Simulation summary

Q: What does PBEsol give for PX-phase lead titanate?
A: The volume of the unit cell is 579.0 Å³, the number of formula units Z is 8 and the volume per atom is 14.47 Å³.

Q: What does MACE-MPA-0 (machine-learned potential) give for intermetallic FeCo4Ni2 [R3m]?
A: The cell volume V (hexagonal axes, 21 atoms) is 233.6 Å³.

Task: estimate the r2SCAN+rVV10 result for NaCaTaS4 (sodium calcium tantalum sulfide) [Pnma].
Answer: volume of the unit cell (Z = 4) 733.0 Å³ and volume per atom 26.18 Å³

Task: estimate the r2SCAN result for Nd15Al16O48 [R32].
Answer: conventional cell volume (hexagonal axes) 2541 Å³ and number of formula units Z 3